Computed values

We ran r²SCAN on intermetallic V3W13 (space group Amm2) and found that its unscreened plasma energy of free electrons is 6.24 eV, its least unscreened plasma energy over polarisations is 6.18 eV, its lowest plasmon is 10.54 eV, its plasmonic quality −ε1/ε2 at 633 nm is 0.05, its sunlight absorbed by an opaque piece is 38 % and its daylight through a 10 nm film is 19 %.
We ran r²SCAN on Pd9Au2In (space group P4/mmm) and found that its unscreened plasma energy of free electrons is 5.03 eV, its least unscreened plasma energy over polarisations is 4.58 eV, its plasmonic quality −ε1/ε2 at 633 nm is 0.66, its sunlight absorbed by an opaque piece is 30 %, its daylight through a 10 nm film is 27 % and its width of hyperbolic range is 0.00 eV.
When the vanadium silver antimonide VAgSb (space group P4/nmm) is calculated with r²SCAN, the unscreened plasma energy of free electrons is 3.47 eV, the least unscreened plasma energy over polarisations is 0.89 eV, the lowest plasmon is 14.89 eV, the sunlight absorbed by an opaque piece is 46 %, the daylight through a 10 nm film is 24 % and the width of hyperbolic range is 0.00 eV.
When the strontium silver silicide SrAgSi3 (space group I4mm) is calculated with r²SCAN, the unscreened plasma energy of free electrons is 5.30 eV, the least unscreened plasma energy over polarisations is 2.51 eV, the lowest plasmon is 14.00 eV, the sunlight absorbed by an opaque piece is 42 %, the daylight through a 10 nm film is 22 % and the width of hyperbolic range is 0.00 eV.
When intermetallic Sr2Ag4InBi3 (space group P-4m2) is calculated with r2SCAN+rVV10, the unscreened plasma energy of free electrons is 3.49 eV, the least unscreened plasma energy over polarisations is 1.64 eV, the lowest plasmon is 11.19 eV, the sunlight absorbed by an opaque piece is 47 %, the daylight through a 10 nm film is 34 % and the width of hyperbolic range is 0.00 eV.
We ran r²SCAN on Rh4SnGe3 (space group Pm) and found that its unscreened plasma energy of free electrons is 4.46 eV, its least unscreened plasma energy over polarisations is 2.53 eV, its lowest plasmon is 19.03 eV, its sunlight absorbed by an opaque piece is 48 %, its daylight through a 10 nm film is 25 % and its width of hyperbolic range is 0.11 eV.
When intermetallic TiNbRhAu (space group P4mm) is calculated with r²SCAN, the unscreened plasma energy of free electrons is 5.30 eV, the least unscreened plasma energy over polarisations is 4.45 eV, the lowest plasmon is 11.83 eV, the plasmonic quality −ε1/ε2 at 633 nm is 0.24, the sunlight absorbed by an opaque piece is 36 % and the daylight through a 10 nm film is 21 %.
When intermetallic RhIrIn2 (space group P4/mmm) is calculated with r²SCAN, the unscreened plasma energy of free electrons is 4.98 eV, the least unscreened plasma energy over polarisations is 4.70 eV, the lowest plasmon is 12.82 eV, the sunlight absorbed by an opaque piece is 46 %, the daylight through a 10 nm film is 31 % and the width of hyperbolic range is 0.00 eV.